First-principles data

r²SCAN+rVV10 predicts that Ba₂MgAl₂Sb₄ (C2/m) has a modulus of rigidity of 21.9 GPa, a tensile modulus of 55.3 GPa, a Poisson's ratio of 0.26, a volumetric mass density of 5.04 g/cm³, a bulk modulus B of 37.9 GPa and a universal anisotropy index (5G_V/G_R + K_V/K_R − 6) of 0.72.